Computed values

triclinic CuSnF₆ (P1̄)
functional: DFT (r2SCAN)
hull distance: 0.0 meV/atom
atomization energy per atom: 3.93 eV per atom
theoretical density: 4.68 g/cc
ΔE_f with SOC: -2.373 eV per atom